r2SCAN meta-GGA run on triclinic Pt₅Cu₃ [P1] finished: Pt 5d projected DOS at the Fermi level (states/eV per Pt atom) = 1.11, Cu 3d projected DOS at the Fermi level (states/eV per Cu atom) = 0.28
r2SCAN meta-GGA run on tetragonal ordered Ta₀.₂₅Nb₀.₇₅Mn [P4/mmm] finished: Ta 5d projected DOS at the Fermi level (states/eV per Ta atom) = 0.14, Nb 4d projected DOS at the Fermi level (states/eV per Nb atom) = 0.19, Mn 3d projected DOS at the Fermi level (states/eV per Mn atom) = 0.28
r2SCAN meta-GGA run on hexagonal YMgZn [P6₃/mmc] finished: Y 4d projected DOS at the Fermi level (states/eV per Y atom) = 1.22, Zn 3d projected DOS at the Fermi level (states/eV per Zn atom) = 0.012
r2SCAN meta-GGA run on Ta2CrB6 [P6/mmm] finished: Ta 5d projected DOS at the Fermi level (states/eV per Ta atom) = 0.44, Cr 3d projected DOS at the Fermi level (states/eV per Cr atom) = 0.43, B 2p projected DOS at the Fermi level (states/eV per B atom) = 0.071
r2SCAN meta-GGA run on cubic Nb₆AlSn [Pm-3] finished: Nb 4d projected DOS at the Fermi level (states/eV per Nb atom) = 1.43, Al 3p projected DOS at the Fermi level (states/eV per Al atom) = 0.43, Sn 5s projected DOS at the Fermi level (states/eV per Sn atom) = 0.039, Sn 5p projected DOS at the Fermi level (states/eV per Sn atom) = 0.33
r2SCAN meta-GGA run on tetragonal Cr₂MnPd₉ [P4/mmm] finished: Cr 3d projected DOS at the Fermi level (states/eV per Cr atom) = 1.51, Mn 3d projected DOS at the Fermi level (states/eV per Mn atom) = 0.18, Pd 4d projected DOS at the Fermi level (states/eV per Pd atom) = 1.06
r2SCAN meta-GGA run on BaRh2Sn2 [P4/nmm] finished: Ba 5d projected DOS at the Fermi level (states/eV per Ba atom) = 0.55, Rh 4d projected DOS at the Fermi level (states/eV per Rh atom) = 0.65, Sn 5s projected DOS at the Fermi level (states/eV per Sn atom) = 0.050, Sn 5p projected DOS at the Fermi level (states/eV per Sn atom) = 0.58
r2SCAN meta-GGA run on orthorhombic TmNiGa₄ [Cmcm] finished: Tm 5d projected DOS at the Fermi level (states/eV per Tm atom) = 0.40, Ni 3d projected DOS at the Fermi level (states/eV per Ni atom) = 0.29, Ga 4s projected DOS at the Fermi level (states/eV per Ga atom) = 0.047, Ga 4p projected DOS at the Fermi level (states/eV per Ga atom) = 0.19
r2SCAN meta-GGA run on rhombohedral NiRu₂PtAl₄ [R-3m] finished: Ni 3d projected DOS at the Fermi level (states/eV per Ni atom) = 0.58, Ru 4d projected DOS at the Fermi level (states/eV per Ru atom) = 0.67, Pt 5d projected DOS at the Fermi level (states/eV per Pt atom) = 0.25, Al 3p projected DOS at the Fermi level (states/eV per Al atom) = 0.15
r2SCAN+rVV10 run on Hg2SeS [I-42d] finished: Hg 5d projected DOS at the Fermi level (states/eV per Hg atom) = 0.001, Se 4p projected DOS at the Fermi level (states/eV per Se atom) = 0.010, S 3p projected DOS at the Fermi level (states/eV per S atom) = 0.008
r2SCAN meta-GGA run on hexagonal Sc₃Pd₂Ga₃ [P-62m] finished: Sc 3d projected DOS at the Fermi level (states/eV per Sc atom) = 0.77, Pd 4d projected DOS at the Fermi level (states/eV per Pd atom) = 0.13, Ga 4s projected DOS at the Fermi level (states/eV per Ga atom) = 0.042, Ga 4p projected DOS at the Fermi level (states/eV per Ga atom) = 0.42
r2SCAN meta-GGA run on tetragonal TmCr₄Al₈ [I4/mmm] finished: Tm 5d projected DOS at the Fermi level (states/eV per Tm atom) = 0.42, Cr 3d projected DOS at the Fermi level (states/eV per Cr atom) = 0.43, Al 3p projected DOS at the Fermi level (states/eV per Al atom) = 0.15
r2SCAN meta-GGA run on rhombohedral CaRuPd₂Ga₄ [R-3m] finished: Ca 3d projected DOS at the Fermi level (states/eV per Ca atom) = 0.29, Ru 4d projected DOS at the Fermi level (states/eV per Ru atom) = 0.56, Pd 4d projected DOS at the Fermi level (states/eV per Pd atom) = 0.17, Ga 4s projected DOS at the Fermi level (states/eV per Ga atom) = 0.032, Ga 4p projected DOS at the Fermi level (states/eV per Ga atom) = 0.25
r2SCAN meta-GGA run on tetragonal CaSi₂ [I4₁/amd] finished: Ca 3d projected DOS at the Fermi level (states/eV per Ca atom) = 0.17, Si 3p projected DOS at the Fermi level (states/eV per Si atom) = 0.20
r2SCAN meta-GGA run on tetragonal Ag₂CuAl [P4mm] finished: Ag 4d projected DOS at the Fermi level (states/eV per Ag atom) = 0.046, Cu 3d projected DOS at the Fermi level (states/eV per Cu atom) = 0.080, Al 3p projected DOS at the Fermi level (states/eV per Al atom) = 0.31
r2SCAN meta-GGA run on monoclinic Au₃InBi [P2₁/m] finished: Au 5d projected DOS at the Fermi level (states/eV per Au atom) = 0.089, In 5s projected DOS at the Fermi level (states/eV per In atom) = 0.11, In 5p projected DOS at the Fermi level (states/eV per In atom) = 0.42, Bi 6s projected DOS at the Fermi level (states/eV per Bi atom) = 0.035, Bi 6p projected DOS at the Fermi level (states/eV per Bi atom) = 0.61
r2SCAN meta-GGA run on monoclinic Y₆Pd₂S [P2₁/c] finished: Y 4d projected DOS at the Fermi level (states/eV per Y atom) = 1.02, Pd 4d projected DOS at the Fermi level (states/eV per Pd atom) = 0.14, S 3p projected DOS at the Fermi level (states/eV per S atom) = 0.045
r2SCAN meta-GGA run on orthorhombic SrLaMg₆ [Amm2] finished: Sr 4d projected DOS at the Fermi level (states/eV per Sr atom) = 1.87, La 5d projected DOS at the Fermi level (states/eV per La atom) = 2.33, La 4f projected DOS at the Fermi level (states/eV per La atom) = 0.12
r2SCAN meta-GGA run on tetragonal BaEu₂PtO₅ [P-4b2] finished: Ba 5d projected DOS at the Fermi level (states/eV per Ba atom) = 0.024, Eu 5d projected DOS at the Fermi level (states/eV per Eu atom) = 0.023, Eu 4f projected DOS at the Fermi level (states/eV per Eu atom) = 1.57, Pt 5d projected DOS at the Fermi level (states/eV per Pt atom) = 0.69, O 2p projected DOS at the Fermi level (states/eV per O atom) = 0.20
r2SCAN+U run on Cu6FeO8 [Fm-3m] finished: Cu 3d projected DOS at the Fermi level (states/eV per Cu atom) = 0.008, Fe 3d projected DOS at the Fermi level (states/eV per Fe atom) = 0.003, O 2p projected DOS at the Fermi level (states/eV per O atom) = 0.012
r2SCAN meta-GGA run on orthorhombic ScMg₂Sn₂ [Cmcm] finished: Sc 3d projected DOS at the Fermi level (states/eV per Sc atom) = 0.66, Sn 5s projected DOS at the Fermi level (states/eV per Sn atom) = 0.041, Sn 5p projected DOS at the Fermi level (states/eV per Sn atom) = 0.26
r2SCAN meta-GGA run on orthorhombic NbFeSi [Cmcm] finished: Nb 4d projected DOS at the Fermi level (states/eV per Nb atom) = 0.66, Fe 3d projected DOS at the Fermi level (states/eV per Fe atom) = 0.60, Si 3p projected DOS at the Fermi level (states/eV per Si atom) = 0.085
r2SCAN meta-GGA run on Mg2AgSn [P4/mmm] finished: Ag 4d projected DOS at the Fermi level (states/eV per Ag atom) = 0.048, Sn 5s projected DOS at the Fermi level (states/eV per Sn atom) = 0.040, Sn 5p projected DOS at the Fermi level (states/eV per Sn atom) = 0.59
r2SCAN meta-GGA run on monoclinic Ba₆NiAg₃ [P2₁/c] finished: Ba 5d projected DOS at the Fermi level (states/eV per Ba atom) = 0.75, Ni 3d projected DOS at the Fermi level (states/eV per Ni atom) = 0.16, Ag 4d projected DOS at the Fermi level (states/eV per Ag atom) = 0.017
r2SCAN meta-GGA run on monoclinic Sc₃Ag₂Ga₄ [C2/m] finished: Sc 3d projected DOS at the Fermi level (states/eV per Sc atom) = 1.07, Ag 4d projected DOS at the Fermi level (states/eV per Ag atom) = 0.079, Ga 4s projected DOS at the Fermi level (states/eV per Ga atom) = 0.029, Ga 4p projected DOS at the Fermi level (states/eV per Ga atom) = 0.22
r2SCAN meta-GGA run on rhombohedral RhCu [R-3m] finished: Rh 4d projected DOS at the Fermi level (states/eV per Rh atom) = 1.71, Cu 3d projected DOS at the Fermi level (states/eV per Cu atom) = 0.38
r2SCAN meta-GGA run on monoclinic CoTi₂S₄ [C2/m] finished: Co 3d projected DOS at the Fermi level (states/eV per Co atom) = 0.35, Ti 3d projected DOS at the Fermi level (states/eV per Ti atom) = 0.91, S 3p projected DOS at the Fermi level (states/eV per S atom) = 0.084
r2SCAN meta-GGA run on MgPd9Sn2 [P4/mmm] finished: Pd 4d projected DOS at the Fermi level (states/eV per Pd atom) = 0.65, Sn 5s projected DOS at the Fermi level (states/eV per Sn atom) = 0.13, Sn 5p projected DOS at the Fermi level (states/eV per Sn atom) = 0.19
r2SCAN meta-GGA run on Zn2GaAl3 [P63/mmc] finished: Zn 3d projected DOS at the Fermi level (states/eV per Zn atom) = 0.012, Ga 4s projected DOS at the Fermi level (states/eV per Ga atom) = 0.11, Ga 4p projected DOS at the Fermi level (states/eV per Ga atom) = 0.25, Al 3p projected DOS at the Fermi level (states/eV per Al atom) = 0.24
r2SCAN meta-GGA run on orthorhombic La₂AuZn₅ [Cmcm] finished: La 5d projected DOS at the Fermi level (states/eV per La atom) = 1.17, La 4f projected DOS at the Fermi level (states/eV per La atom) = 0.14, Au 5d projected DOS at the Fermi level (states/eV per Au atom) = 0.070, Zn 3d projected DOS at the Fermi level (states/eV per Zn atom) = 0.009
r2SCAN+rVV10 run on rhombohedral SrZn₃Sb₃ [R-3] finished: Sr 4d projected DOS at the Fermi level (states/eV per Sr atom) = 0.12, Zn 3d projected DOS at the Fermi level (states/eV per Zn atom) = 0.019, Sb 5s projected DOS at the Fermi level (states/eV per Sb atom) = 0.009, Sb 5p projected DOS at the Fermi level (states/eV per Sb atom) = 0.61
r2SCAN+rVV10 run on rhombohedral Y₈PtSb₃Te₄ [R-3m] finished: Y 4d projected DOS at the Fermi level (states/eV per Y atom) = 0.56, Pt 5d projected DOS at the Fermi level (states/eV per Pt atom) = 0.096, Sb 5s projected DOS at the Fermi level (states/eV per Sb atom) = 0.003, Sb 5p projected DOS at the Fermi level (states/eV per Sb atom) = 0.081, Te 5s projected DOS at the Fermi level (states/eV per Te atom) = 0.003, Te 5p projected DOS at the Fermi level (states/eV per Te atom) = 0.063